DFT results

monoclinic CoSn3Y3 (space group #12)
functional: r2SCAN meta-GGA
largest magnetic moment from the spin density integrated over an atomic sphere: 1.58 μ_B

monoclinic Al11MgRh (space group #12)
functional: r2SCAN meta-GGA
unscreened Drude plasma energy: 5.91 eV
minimum principal-axis bare plasma energy ħω_p,min: 4.98 eV
lowest plasmon excitation energy: 16.00 eV
plasmonic figure of merit −ε′/ε″ at 633 nm: 0.84
solar absorptivity of the opaque material: 20 %
light transmittance τv of a 10 nm layer: 11 %

triclinic C22H28MnN6O10S2 (space group #2)
functional: r2SCAN+rVV10
hull distance: 178 meV atom⁻¹
E_coh: 4.78 eV/atom
density: 1.64 g/cm3

tetragonal BaFeOsP2 (space group #119)
functional: r2SCAN meta-GGA
total magnetic moment per atom: 0.0 Bohr magnetons per atom

hexagonal AlMg2Pt (space group #194)
functional: HSE06 hybrid DFT
mean density of states in a window of roughly ±0.2 eV centred on EF: 0.208 states/eV per atom
Hill-averaged shear modulus GH: 52.20 GPa
Young's modulus (Voigt–Reuss–Hill average): 132.6 GPa
c11: 184.4 GPa
c12: 93.86 GPa
c13: 50.26 GPa

tetragonal As4CdMgSn2 (space group #82), valence-band holes
functional: HSE06+SOC
peak τ-scaled power factor σS²/τ at 300 K under the constraint abs(S) ≥ 100 μV K⁻¹: 6.6 ×10¹⁰ W/(m K² s)
peak τ-scaled power factor σS²/τ at 600 K under the constraint abs(S) ≥ 100 μV K⁻¹: 26 ×10¹⁰ W/(m K² s)

C13H7NF4 (space group P-1), (013) surface
functional: r2SCAN+rVV10
surface energy σ: 0.1 J/m²

tetragonal CeNaO4Ti (space group #129)
functional: r2SCAN+U
cerium site moment: 0.93 μ_B

NbVCl6 (space group I4/mmm)
functional: DFT (PBEsol)
remark: not the ground state; doubtful
maximum local spin moment: 2.009 μ_B

Si0.5625Ge0.4375/Ge on Ge(110)
functional: HSE06+SOC
conduction-band offset (Ge minus Si0.5625Ge0.4375): 0.186 eV
valence-band offset (Si0.5625Ge0.4375 minus Ge): -0.345 eV
theoretical energy gap of Si0.5625Ge0.4375: 0.875 eV
theoretical energy gap of Ge: 0.716 eV

orthorhombic AgAl5La2 (space group #63)
functional: r2SCAN meta-GGA
bulk modulus B0: 70 GPa

c-indium oxide, Si-Zr pair (Si_In–Zr_In)
functional: r2SCAN meta-GGA
energy of the lowest-lying structure found with net charge +2 and pair distance 5.08 Å, referenced to the closest pair: 0.27 eV
energy of the lowest-lying structure found with net charge +2 and pair distance 5.13 Å, referenced to the closest pair: 0.26 eV

tetragonal AgAsPd5 (space group #123)
functional: r2SCAN meta-GGA
g(EF): 0.38 per eV per atom

orthorhombic HfS3Sn (space group #62), antisite Sn on the Hf sublattice
functional: r2SCAN+rVV10 with HSE06 band edges
emission linewidth at 300 K for hole capture by the -1 charge state: 0.37 eV

monoclinic Au3Mg4Pt2 (space group #12)
functional: r2SCAN meta-GGA
g(EF): 0.24 per eV per atom

rhombohedral Co5Ga3Mn2 (space group #166)
functional: r2SCAN meta-GGA
average Mn Bader charge: 0.54 e
average Co Bader charge: -0.36 e
average Ga Bader charge: 0.23 e

CaHf2WO8 (space group Cmmm)
functional: r2SCAN meta-GGA
DOS effective mass md* of the conduction band: 1.3 m_e
CB effective density of states at 300 K: 3.6e+19 cm⁻³
ΔE to next CB: 0.48 eV
effective mass of holes: 2.6 m_e
hole DOS mass mdh: 2.7 m_e
300 K effective density of valence-band states NV: 1.1e+20 cm⁻³

Al0.6875Ga0.3125P/GaP heterostructure, pseudomorphic on GaP(110)
functional: HSE06+SOC
conduction-band offset (GaP minus Al0.6875Ga0.3125P): 0.419 eV
valence-band offset (Al0.6875Ga0.3125P minus GaP): -0.395 eV
theoretical energy gap of Al0.6875Ga0.3125P: 2.19 eV
theoretical energy gap of GaP: 2.22 eV

orthorhombic O2Y (space group #71)
functional: DFT (PBEsol)
remark: without LO-TO splitting
highest-frequency Γ mode without LO–TO splitting: 890 cm-1

monoclinic AuSc (space group #11)
functional: r2SCAN meta-GGA
wavelength of the reflectance dip: 430 nm
reflectivity at the dip: 37 %

trigonal CoCu5In4 (space group #156)
functional: DFT (PBEsol)
reflectivity R(λ = 589 nm): 77.03 %
index of refraction n for 589 nm light: 1.663
589 nm extinction coefficient: 4.676
index of refraction n for 193 nm light: 0.577
193 nm extinction coefficient: 1.844

orthorhombic AgAu5Zn2 (space group #55)
functional: r2SCAN meta-GGA
Drude plasma energy ħΩ_p: 6.94 eV
rms Fermi velocity ⟨v_F²⟩^(1/2): 10.3 ×10⁵ m/s
ρ0 × λ: 11.0 ×10⁻¹⁶ Ω m²
minimum plasma energy ħω_p: 6.81 eV
maximum plasma energy ħω_p: 7.17 eV
best-axis ρλ: 10.5 ×10⁻¹⁶ Ω m²

monoclinic Au3Ca3Pd (space group #12)
functional: r2SCAN meta-GGA
enthalpy of formation: -0.8 eV/atom

tetragonal O9P2SiV (space group #130)
functional: r2SCAN+U and HSE06
ε_inf: 2.76
ionic contribution to the dielectric constant: 2.58
refr. index: 1.66
linear birefringence: 0.023
reflectivity below the band gap: 0.062
optical polarizability: 13.7 Å³ per formula unit